Simulation summary

crystal  symmetry  case  functional  remark  total magnetic moment per atom [μB/atom]
VWO4  Pmc21  on the lattice of TiVO4  HSE06 hybrid DFT  -  0.33
AuRh₅Fe₄  No. 123  -  r2SCAN meta-GGA  -  1.85
V₂MnAg₂SrO₈  No. 15  -  r2SCAN+U  -  0.36
sodium holmium fluoride  No. 2  -  r2SCAN0  4f moments left out  0.00